formula  symmetry  system  method  cell volume per atom [A^3/atom]
SrO₃  Aea2  -  r2SCAN+D4  14.1
Al₃Cu₂Ni₃  P-1  -  DFT-r2SCAN  11.8
HgCd3Se4  P-43m  -  r2SCAN+rVV10  28.5
AgCu3Ni4O12  Im-3  -  r2SCAN+U  9.3
Ni₇Mn  Fm-3m  (001) in-plane biaxial strain of -0.75%  DFT-PBEsol  10.5
Ag₂Mg  C2/c  -  DFT-r2SCAN  17.7
WPt2  Immm  +3% biaxial strain in the (001) plane  PET-OMAD-S (machine-learned potential)  15.6
Ni₃RuY₄  I4/mmm  -  DFT-HSE06  19.3
Ir₆Sr₅O₁₈  Im-3  -  DFT-r2SCAN  13.8
SnHf₅Se₁₂  F222  -  DFT-r2SCAN  26.3
Bi₂BaO₄  C2/m  -  DFT-PBEsol  20.2
Co₄NiTa  F-43m  -  TM  11.6